With HISS, we obtain for Co2SbAsS2 (P21) (+3% uniaxial strain along [001]) a frequency of the lowest Γ-point optical mode (negative values denote imaginary frequencies) of 135.2 cm-1.
Calculations on NbW (Fd-3m) (-3% uniaxial strain along [001]) with LDA yield a frequency of the lowest Γ-point optical mode (negative values denote imaginary frequencies) of 170.3 cm-1.
Calculations on Ba2LaSbO6 (R-3) with PBEsol yield a frequency of the lowest Γ-point optical mode (negative values denote imaginary frequencies) of 34.27 cm-1, a ⟨ε_∞⟩ of 4.373, a long-wavelength refractive index n_∞ averaged over polarisation directions of 2.091 and a linear birefringence (e-ray index minus o-ray index) of -0.029.
With HSE06, we obtain for tetragonal Al2 Co3 Nb1 (P4/mmm) (at 10 GPa) a frequency of the lowest Γ-point optical mode (negative values denote imaginary frequencies) of 149.9 cm-1.
Calculations on ZrSnO4 (Cmmm) with LDA yield a frequency of the lowest Γ-point optical mode (negative values denote imaginary frequencies) of 97.52 cm-1.
Calculations on orthorhombic Bi1 Hg1 P1 Sn1 (I2_12_12_1) with PET-OMat-S (machine-learned potential) yield a frequency of the lowest Γ-point optical mode (negative values denote imaginary frequencies) of 18.06 cm-1.
With r2SCAN, we obtain for tetragonal La2 Mn2 O3 Se2 (I4/mmm) a frequency of the lowest Γ-point optical mode (negative values denote imaginary frequencies) of 59.65 cm-1.
With HSE06, we obtain for MoSi2-type Au2Al (I4/mmm) (+3% biaxial strain in the (110) plane) a frequency of the lowest Γ-point optical mode (negative values denote imaginary frequencies) of 57.54 cm-1.